Calculated properties

At the HSE06 level, Cl on O's site in amorphous HfSiO4 (mean over sites) (remark: this method failed its lab check; a learned potential made the glass; only 1 of 6 sites gave a value) shows a defect U_eff, charge state 0 of -0.85 eV.
At the HSE06 level, Se substituting for O in a-Zr33.33O66.67 (arithmetic mean over sites) (remark: this method failed its lab check; a learned potential made the glass) shows a defect U_eff, charge state +1 of -0.85 eV.
At the HSE06 level, Sn substituting for Al in a-Al50N50 (arithmetic mean over sites) (remark: this method failed its lab check in oxides; a learned potential made the glass) shows a defect U_eff, charge state 0 of -0.37 eV.
According to HSE06, Nb substituting for Hf in a-La18.18Hf18.18O63.64 (arithmetic mean over sites) (remark: this method failed its lab check; a learned potential made the glass) has a defect U_eff, charge state 0 of 0.64 eV.
At the HSE06 level, Au on Y's site in amorphous Y2O3 (mean over sites) (remark: this method failed its lab check; a learned potential made the glass) shows a defect U_eff, charge state -1 of -0.56 eV.
According to HSE06, C substituting for N in a-Al42.86N14.29O42.86 (arithmetic mean over sites) (remark: this method failed its lab check in oxides; a learned potential made the glass) has a defect U_eff, charge state +1 of 0.63 eV and a defect U_eff, charge state 0 of 0.34 eV.
According to HSE06, C at an interstitial site in a-Si40N40O20 (arithmetic mean over sites) (remark: this method failed its lab check in oxides; a learned potential made the glass) has a defect U_eff, charge state +1 of -0.58 eV, a defect U_eff, charge state 0 of 2.01 eV and a defect U_eff, charge state -1 of 0.34 eV.
According to HSE06, Mo substituting for Sn in a-Sn33.33O66.67 (arithmetic mean over sites) (remark: this method failed its lab check; a learned potential made the glass) has a defect U_eff, charge state +1 of 0.77 eV.